[PBEsol+DMFT] MoVS2Se2 (space group P3m1), at 3 GPa: Sommerfeld coefficient = 13.152 mJ/(mol K²)
[PBEsol+DMFT] Hf₂Nb₂B₃ (space group C2/m): Sommerfeld coefficient = 6.825 mJ/(mol K²)
[PBEsol+DMFT] Mo₂Co₃ (space group R-3m), at the lattice parameters of Fe₂Co₃: Sommerfeld coefficient = 34.410 mJ/(mol K²)
[PBEsol+DMFT] VO₂ (space group P6₃mc): Sommerfeld coefficient = 32.16 mJ/(mol K²)
[PBEsol+DMFT] L10 AgPd, 1/1 superlattice: Sommerfeld coefficient = 1.608 mJ/(mol K²)
[PBEsol+DMFT] TiIr₂Ga (space group I4/mmm): Sommerfeld coefficient = 2.420 mJ/(mol K²)
[PBEsol+DMFT] LaTiO3 (space group C2/m): Sommerfeld coefficient = 3.945 mJ/(mol K²)
[PBEsol+DMFT] V₂Se (space group P4/nmm): Sommerfeld coefficient = 7.278 mJ/(mol K²)
[PBEsol+DMFT] La₂OsRhSi₄ (space group Amm2), -2% [100] uniaxial strain: Sommerfeld coefficient = 9.112 mJ/(mol K²)
[PBEsol+DMFT] WVS₃Te (space group P3m1): Sommerfeld coefficient = 28.680 mJ/(mol K²)
[PBEsol+DMFT] WV (space group Fd-3m): Sommerfeld coefficient = 5.684 mJ/(mol K²)
[PBEsol+DMFT] Cr2GaC (space group R3m): Sommerfeld coefficient = 7.864 mJ/(mol K²); vs lab value: Cr2GaC (Cr2AlC type, P63/mmc): Sommerfeld coefficient 20.248 mJ/(mol K²) (specific heat)
[PBEsol+DMFT] Pd₃S₂ (space group R32): Sommerfeld coefficient = 4.765 mJ/(mol K²)
[PBEsol+DMFT] TaVIr6Al4 (space group I4/mmm): Sommerfeld coefficient = 14.14 mJ/(mol K²)
[PBEsol+DMFT] RhAl₂ (space group Fm-3m): Sommerfeld coefficient = 3.429 mJ/(mol K²)
[PBEsol+DMFT] SrRhIrGe₂ (space group I-4m2): Sommerfeld coefficient = 3.055 mJ/(mol K²)
[PBEsol+DMFT] Ti₆PtAl₂ (space group P-62m): Sommerfeld coefficient = 26.046 mJ/(mol K²)
[PBEsol+DMFT] TaWCo₄Al₂ (space group P4/mmm): Sommerfeld coefficient = 46.896 mJ/(mol K²)
[PBEsol+DMFT] Ti₄FeNi (space group Cmmm): Sommerfeld coefficient = 19.488 mJ/(mol K²)
[PBEsol+DMFT] Pt₂PdNi₃ (space group P2/m): Sommerfeld coefficient = 44.856 mJ/(mol K²)
[PBEsol+DMFT] CoNi₆Cu₅ (space group Immm): Sommerfeld coefficient = 155.3 mJ/(mol K²)
[PBEsol+DMFT] CoPt3Ni2Si3 (space group Imm2): Sommerfeld coefficient = 17.640 mJ/(mol K²)
[PBEsol+DMFT] Zr₂RhCo (space group R-3m): Sommerfeld coefficient = 15.720 mJ/(mol K²)
[PBEsol+DMFT] Sc2CoRh3Sn2 (space group Fmmm), +1.5% uniaxial strain along [100]: Sommerfeld coefficient = 12.128 mJ/(mol K²)